At the DFT-LDA level, ZnCl2 (space group R-3m) shows a conventional cell volume (hexagonal axes, Z = 3) of 178.4 Å³.
According to rSCAN, In3AlP2Sb2 (space group Pmm2) has a unit cell volume of 229.3 Å³ and a number of atoms in the cell of 8.